Computed values

We ran PBEsol on AsCr2Cu2P (P4mm, tetragonal) and found that its unit cell volume is 76.89 Å³ and its number of atoms in the cell is 6.

We ran BEEF-vdW on AgBTi (Cmcm, orthorhombic) and found that its conventional cell volume (12 atoms) is 156.0 Å³ and its volume per atom is 13.00 Å³.

We ran PBEsol on Al5InSb6 (Pmm2, orthorhombic) and found that its volume of the conventional unit cell is 359.9 Å³ and its number of formula units Z is 1.

We ran r2SCAN+rVV10 on Cd4HgSe4Te2Zn (C2, monoclinic) and found that its unit cell volume is 704.2 Å³ and its number of atoms in the cell is 24.

When LiUIBr4 (C2/m) is calculated with r2SCAN+U, the unit cell volume (28 atoms) is 1170 Å³.

When AgCl2Cs (P4/nmm, tetragonal) is calculated with HSE06, the cell volume (8 atoms) is 260.9 Å³.

We ran PBEsol on La2Cu2Zn (Immm) and found that its unit cell volume is 209.5 Å³ and its number of atoms in the cell is 10.

We ran r2SCAN on Ba2La4Nb2O13 (P-1, triclinic) and found that its volume of the unit cell (Z = 2) is 650.6 Å³.

When MgZnTe2 (R3m) is calculated with PBE+D4, the unit cell volume (hexagonal axes) is 372.1 Å³ and the number of formula units Z is 3.

When KPrO2 (R-3m) is calculated with MACE-MPA-0 (machine-learned potential), the volume of the conventional unit cell (hexagonal axes) is 224.7 Å³, the number of atoms in the cell is 12 and the volume per atom is 18.72 Å³.

We ran HSE06 on GeMgNa2O4 (C222_1, orthorhombic) and found that its unit cell volume is 439.4 Å³ and its number of atoms in the cell is 32.

When double perovskite Ba2NiO6W is calculated with MACE-MPA-0 (machine-learned potential), the conventional cell volume (Z = 4) is 552.2 Å³ and the volume per atom is 13.81 Å³.

We ran PBEsol on BeMn3Te4 (P-4m2, tetragonal) and found that its unit cell volume (8 atoms) is 219.3 Å³ and its volume per atom is 27.42 Å³.

We ran HSEsol on cubic ZrO2 (Fm-3m) and found that its cell volume (Z = 4) is 127.8 Å³.

We ran PBEsol on GeSnW (C2/m, monoclinic) and found that its volume of the unit cell is 205.0 Å³, its number of atoms in the cell is 12 and its volume per atom is 17.08 Å³.

When matlockite-type SrBrF (P4/nmm) is calculated with HSE06+D3, the volume of the unit cell is 126.4 Å³ and the number of formula units Z is 2.

We ran r2SCAN+D4 on IS4 (C2/c, monoclinic) and found that its unit cell volume (40 atoms) is 1247 Å³.

When stannite CuInS4Zn2 is calculated with r2SCAN+D3(BJ), the unit-cell volume is 320.9 Å³ and the number of formula units Z is 2.

When RhY3 (Pnma, orthorhombic) is calculated with r2SCAN, the cell volume (Z = 4) is 436.3 Å³.

When Cs2MgBr4 (I4/mmm) is calculated with HSEsol, the unit-cell volume (14 atoms) is 500.9 Å³.

When cubic perovskite SrFeO3 (Pm-3m) is calculated with PET-OMat-S (machine-learned potential), the unit cell volume (Z = 1) is 59.46 Å³ and the volume per atom is 11.89 Å³.

When IrRu (P-6m2, hexagonal) is calculated with r2SCAN+rVV10, the unit cell volume (Z = 1) is 27.65 Å³.

We ran r2SCAN+rVV10 on Cs3O4Pd2 (Cmcm, orthorhombic) and found that its unit cell volume is 756.0 Å³ and its number of atoms in the cell is 36.

When Ge23Si4 (Fd-3m, cubic) is calculated with r2SCAN+rVV10, the cell volume V is 4782 Å³ and the number of atoms in the cell is 216.